Compound & Space group & System & Method & Remark & Result \\
\hline
TiCuB (titanium copper boride) & No. 63 & (0 1 0) slab, top layer Cu, then Cu and, on the other side, top layer Ti, then B & r2SCAN meta-GGA & - & average surface energy 2.20 J/m2; half the trace of the mean surface stress tensor (tensile positive) 1.5 N/m \\
ordered Ba0.5Sr0.5ZrO3 & No. 160 & - & DFT (PBEsol) & - & calculated E_g (direct) 3.302 eV \\
SrMg5Ga2 intermetallic & No. 71 & - & r2SCAN meta-GGA & - & interband ε_2 at 3 eV 12; interband ε_2 at 5 eV 2.2 \\
ordered Ta0.5Nb0.5P & No. 25 & +1.5% biaxial (010) strain at constant perpendicular cell length & r2SCAN+rVV10+SOC & - & calculated VBM–CBM gap 0.00 eV \\
Rb2HgAcF8 (rubidium mercury actinium fluoride) & No. 2 & - & r2SCAN meta-GGA & - & Hg–F nearest-neighbor distance 2.05 Å; Ac–F nearest-neighbor distance 2.42 Å; Rb–F nearest-neighbor distance 2.73 Å \\
amorphous Si3N4 & - & interstitial Fe & HSE06 hybrid DFT & this method missed its lab check in oxides; a learned potential made the glass & standard deviation over sites of the vertical charge transition level above the VBM, charge +3 to +2 0.26 eV; standard deviation over sites of the vertical charge transition level above the VBM, charge +2 to +1 0.25 eV; standard deviation over sites of the vertical charge transition level above the VBM, charge +1 to +2 0.19 eV; standard deviation over sites of the vertical charge transition level above the VBM, charge 0 to +1 0.27 eV \\
Sr2MgAu3Sb4 (strontium magnesium gold antimonide) & No. 115 & - & r2SCAN+rVV10 & - & plasma energy 4.11 eV; root-mean-square Fermi velocity 10.5 ×10⁵ m/s; λ × ρ_0 33.3 ×10⁻¹⁶ Ω m²; lowest Drude plasma frequency 0.89 eV; maximum plasma frequency 5.00 eV; best-axis ρλ 22.8 ×10⁻¹⁶ Ω m² \\
NaBa3TaO6 (sodium barium tantalum oxide) & No. 167 & - & r2SCAN meta-GGA & - & Ta–O nearest-neighbor distance 2.01 Å; Na–O nearest-neighbor distance 2.45 Å; Ba–O nearest-neighbor distance 2.70 Å \\
Sr3Si2As4 & C2/c & at 300 K & r2SCAN+rVV10 & - & κ_L along a in a single 100 nm grain 2.7 W/m·K; single-grain lattice thermal conductivity κ_l (b axis, 100 nm grain) 2.0 W/m·K; lattice contribution to the thermal conductivity along c within one grain of size 100 nm 2.5 W/m·K \\
Sr2BiFeO6 (strontium bismuth iron oxide) & No. 225 & - & r2SCAN+U & - & n(O 2p) per atom summed over filled states 5.2; occupied O 2p band centre relative to the VBM -2.76 eV \\
PtSn(10-10) [P6_3/mmc]/MgAl2Se4(0001) [R-3m] interface & - & - & r2SCAN+rVV10 with HSE06 band edges & this method failed a lab check: a barrier's change between two metals on one substrate & n-type SBH 0.65 eV; p-type SBH 1.31 eV \\
CsScBiH (cesium scandium bismuth hydride) & No. 156 & - & SG4 & - & formation enthalpy -0.31 eV atom⁻¹ \\